| Crystal | Space group | System | Theory | Remark | Result |
|---|---|---|---|---|---|
| Ba(PF<sub>6</sub>)F | No. 2 | Na on the Ba site, in the growth environment that most promotes this defect | r2SCAN with HSE06 band edges | further charges may be stable | formation energy at the VBM for charge state -1 3.12 eV |
| ZnTl<sub>3</sub>AsSe<sub>4</sub> | No. 1 | - | PBEsol | - | average volume per atom 27.9 Å3/atom |
| Sc<sub>3</sub>Zn<sub>2</sub>Ga | No. 164 | - | r²SCAN | - | modulus of rigidity (G) 50.2 GPa; Young's modulus (Y) 125 GPa; Poisson's ratio 0.25; D<sub>calc</sub> 5.01 g/cm^3; bulk modulus −V(∂P/∂V) 83.7 GPa; universal elastic anisotropy index 1.7 |
| LaNi<sub>3</sub>Pt<sub>2</sub> | No. 191 | - | r2SCAN + spin-orbit coupling | - | spin magnetisation 0.23 T |